## ZrTiCu4In2 (space group P4/mmm, no. 123)
HSEsol results
softest optical mode frequency at q = 0 (negative if unstable): 66.12 1/cm

## NaCaBiF6 (space group P3, no. 143)
r²SCAN results
minimum Na–F interatomic distance: 2.31 Å
minimum Bi–F interatomic distance: 2.36 Å
minimum Ca–F interatomic distance: 2.37 Å

## Ba2MgBi2 (space group Ibam, no. 72)
r2SCAN shifted to the HSE06 gap+SOC results
calculated optical absorption onset relative to E_g: 0.38 eV
E_onset (direct absorption, α = 10/μm): 1.53 eV
optical absorption coefficient for vertical transitions at a wavelength of 589 nm: 26 per μm
limiting efficiency of a 0.5-micrometre-thick solar cell based on the direct absorption spectrum: 14.8 %

## ZrTeSe2 (space group P21/m)
r2SCAN+rVV10 results
reflection dip wavelength λ_dip: 460 nm
R at the reflectance dip: 37 %

## KPbCr2F9 (space group Pnma, no. 62)
r2SCAN+U results
3d orbital population per Cr atom (occupied states): 3.9
centre of gravity of the occupied Cr 3d states with respect to the top of the valence band: -2.05 eV
2p orbital population per F atom (occupied states): 5.6
centre of gravity of the occupied F 2p states with respect to the top of the valence band: -3.60 eV

## LiCd2InTe4 (space group I-4)
HSE06+D3 results
magnetization M: 0.00 Bohr magnetons per atom

## Mg3FeO4 (space group Pm-3m, no. 221)
HSE results
remark: the magnetic order is undecided
max. atomic moment: 3.40 Bohr magnetons
saturation magnetization: 0.00 T

## monoclinic ZrO2 (space group P21/c, no. 14), nearest-neighbor Ca_Zr–La_Zr pair
PBE0 results
remark: the host may rearrange around Ca_Zr–La_Zr(0); the host may rearrange around Ca_Zr–La_Zr(-1)
charge-state transition level (0/1−) referenced to the VBM: 1.14 eV

## RbGeP (space group R3m, no. 160)
GGA-PBEsol results
remark: without LO-TO splitting
ω_max(Γ): 346 1/cm

## (101)-oriented Rb3LiGe2Si2 surface (space group Pnma, no. 62)
r²SCAN results
remark: may be polar
surface energy: 0.31 J m⁻²

## K4BaV6O18 (space group R3c)
r²SCAN results
elastic tensor component C11: 54.1 GPa
elastic tensor component C12: 18.1 GPa
elastic tensor component C13: 16.9 GPa
elastic tensor component C33: 43.1 GPa
elastic tensor component C44: 13.0 GPa
elastic tensor component C14: -1.0 GPa

## CrWN2 (space group Amm2, no. 38)
r2SCAN+SOC results
orbital moment of W for c-axis magnetisation: -0.002 Bohr magnetons
orbital magnetic moment of tungsten with spins along the b axis: -0.004 Bohr magnetons

## Rb4Pu3HfSe8 (space group R-3m)
r2SCAN+rVV10 results
electric field gradient V_zz at Hf: -0.76 ×10²¹ V/m²
(V_xx − V_yy)/V_zz at the Hf site: 0.00
magnitude of C_Q(Hf): 62.2 MHz
highest zero-field quadrupole resonance frequency of the Hf nuclei: 13.3 MHz

## NbVAs (space group Pnma)
r²SCAN results
free-carrier plasma frequency: 3.75 eV
rms electron group velocity at E_F: 3.68 ×10⁵ m/s
ρ·λ: 13.6 ×10⁻¹⁶ Ω m²
minimum unscreened plasma frequency: 3.52 eV
largest principal plasma frequency: 4.15 eV
ρλ product along the best axis: 11.2 ×10⁻¹⁶ Ω m²

## Ba5BiSbO2 (space group P4/mmm), holes
HSE06+SOC results
Seebeck coefficient at 600 K and a carrier concentration of 1e+18 cm⁻³: 445 μV K⁻¹
Seebeck coefficient at 600 K and a carrier concentration of 1e+19 cm⁻³: 269 μV K⁻¹
Seebeck coefficient at 600 K and a carrier concentration of 1e+20 cm⁻³: 128 μV K⁻¹
Seebeck coefficient at 600 K and a carrier concentration of 1e+21 cm⁻³: 49 μV K⁻¹

## m-HfO2, nearest-neighbor La_Hf–Zr_Hf pair
PBE0 results
charge-state transition level (2+/1+) referenced to the VBM: 0.60 eV
charge-state transition level (1+/0) referenced to the VBM: 0.69 eV
charge-state transition level (0/1−) referenced to the VBM: 1.12 eV

## Fddd TiSi2(010) on I-42d ZnSnAs2(110)
r2SCAN+rVV10 results
remark: this method failed a lab check: work of separation
ideal work of separation (W_sep): 1.45 J m⁻²

## Ba5Ir2O9 (space group P321)
r²SCAN results
remark: without LO-TO splitting
ω_max(Γ): 629 1/cm

## VMoAl (space group Cmcm)
r²SCAN results
electric field gradient V_zz at V: 2.18 ×10²¹ V/m²
(V_xx − V_yy)/V_zz at the V site: 0.51
magnitude of C_Q(V): 2.73 MHz
highest zero-field quadrupole resonance frequency of the V nuclei: 0.570 MHz
electric field gradient V_zz at Mo: -4.18 ×10²¹ V/m²
(V_xx − V_yy)/V_zz at the Mo site: 0.94

## ZnTi2GeS6 (space group I41/amd)
r²SCAN results
D_calc: 3.57 g cm⁻³
ΔE vs. competing phases: 47 meV atom⁻¹
atomization energy per atom: 4.35 eV atom⁻¹

## FeCoP (space group Pnma)
r²SCAN results
Fermi-level density of states: 0.25 per eV per atom

## Im-3m Mo(110) on P21/m ZrS3(001)
r2SCAN+rVV10 results
minimum atom–atom distance between film and substrate: 2.33 Å
interface dipole potential step ΔV: 0.04 eV

## Cs2KV3F12 (space group P-1)
r2SCAN+U results
saturation magnetization: 0.23 T

## MgMnF5 (space group P-1)
r2SCAN+U results
elastic tensor component C45: -10.5 GPa
elastic tensor component C46: 12.3 GPa
elastic tensor component C56: -37.3 GPa

## LiCaYBr6 (space group P-31c, no. 163), Mg_Y center
r2SCAN+rVV10 with HSE06 band edges results
remark: further charges may be stable
PL band width W(300 K) for electron capture by the 0 state: 0.64 eV

## Pb2VO(AsO4)2 (space group P21/c, no. 14)
r2SCAN+U results
mean atoms-in-molecules (AIM) charge on Pb: 1.53 e
mean atoms-in-molecules (AIM) charge on V: 2.22 e
mean atoms-in-molecules (AIM) charge on As: 2.81 e
mean atoms-in-molecules (AIM) charge on O: -1.21 e

## La2MgIn (space group Fm-3m, no. 225)
r²SCAN results
colour parameter L*: 80
CIE 1976 a* coordinate: 1
yellowness (b*): -5
colour coordinate C* (CIELAB): 5

## MnVO2 (space group R-3m, no. 166)
r2SCAN+U results
D_calc: 5.45 g cm⁻³
ΔE vs. competing phases: 66 meV atom⁻¹

## trinickel boride (010) on a Ge4As2Te7(0001) substrate
r2SCAN+rVV10 results
minimum atom–atom distance between film and substrate: 2.24 Å
interface dipole potential step ΔV: 0.28 eV

## CoPtPd2 (space group Pmmm, no. 47)
MACE-MPA-0 (machine-learned potential) results
softest optical mode frequency at q = 0 (negative if unstable): 94.19 1/cm

## BaGe (space group Cmcm, no. 63), nonmagnetic calculation
r²SCAN results
E_form: -0.72 eV atom⁻¹

## KNaS2O7 (space group P-1, no. 2)
r²SCAN results
phonon contribution to the Helmholtz free energy (T = 50 K): 87 meV atom⁻¹
phonon contribution to the Helmholtz free energy (T = 100 K): 85 meV atom⁻¹
phonon contribution to the Helmholtz free energy (T = 200 K): 73 meV atom⁻¹
phonon contribution to the Helmholtz free energy (T = 298 K): 54 meV atom⁻¹
phonon contribution to the Helmholtz free energy (T = 600 K): -35 meV atom⁻¹
phonon contribution to the Helmholtz free energy (T = 1000 K): -205 meV atom⁻¹